## rutile WO2 [P42/mnm]
GGA-PBE results
unit cell volume (6 atoms): 67.85 Å³
volume per atom: 11.31 Å³